Simulation summary

Compound  Symmetry  Theory  Result
MgSc3Se  Cmmm  BEEF-vdW  volume of the unit cell 501.4 Å³; number of atoms in the cell 20
La2Rh3IrP4  P-4m2  DFT-r2SCAN  cell volume V 169.2 Å³; number of formula units Z 1; volume per atom 16.92 Å³
Mg₃ZnSe₂Te₂  No. 160  DFT-HSE06  cell volume (hexagonal axes) 691.3 Å³; number of formula units Z 3; volume per atom 28.80 Å³
AlHf₂O₃  No. 65  DFT-r2SCAN  conventional cell volume 2146 Å³; number of formula units Z 24; volume per atom 14.90 Å³
LiMnP₂  No. 14  DFT-PBE  unit cell volume 214.6 Å³; number of formula units Z 4
La₂MgNiO₅  No. 11  r²SCAN+U  unit cell volume (Z = 4) 488.2 Å³; volume per atom 13.56 Å³
CoNi₂Sn₄  No. 166  MACE-MPA-0 (machine-learned potential)  volume of the unit cell (hexagonal axes, 21 atoms) 393.8 Å³
Tl₆IBr₃F₂  No. 12  r²SCAN+rVV10  conventional cell volume (Z = 2) 699.4 Å³